Computed values

Task: estimate the r2SCAN result for Ba₃Te₂O₉ (#194).
Answer: isochoric heat capacity (50 K) 71 J/(mol K), isochoric heat capacity (100 K) 141 J/(mol K), isochoric heat capacity (200 K) 228 J/(mol K), isochoric heat capacity (298 K) 276 J/(mol K), isochoric heat capacity (600 K) 326 J/(mol K) and isochoric heat capacity (1000 K) 340 J/(mol K)

Task: estimate the a learned potential, harmonic, at constant volume, without any electrons' part, on a structure that the potential relaxed and DFT didn't result for lead yttrium oxide (PbY₂O₂) (#139).
Answer: harmonic heat capacity at 298 K by a learned potential 104.5 J/(mol K)

Task: estimate the r2SCAN result for BaC₄O₄ (#140).
Answer: isochoric heat capacity (50 K) 32.4 J/(mol K), isochoric heat capacity (100 K) 68.4 J/(mol K), isochoric heat capacity (200 K) 106.2 J/(mol K), isochoric heat capacity (298 K) 131.4 J/(mol K), isochoric heat capacity (600 K) 178.2 J/(mol K) and isochoric heat capacity (1000 K) 202.5 J/(mol K)

Q: What does r²SCAN+U give for Na₂UO₂(BO₃) (#63)?
A: The vibrational entropy (50 K) is 20.7 J/(mol K), the vibrational entropy (100 K) is 65.7 J/(mol K), the vibrational entropy (200 K) is 146.7 J/(mol K), the vibrational entropy (298 K) is 208.8 J/(mol K), the vibrational entropy (600 K) is 338.4 J/(mol K) and the vibrational entropy (1000 K) is 445.5 J/(mol K).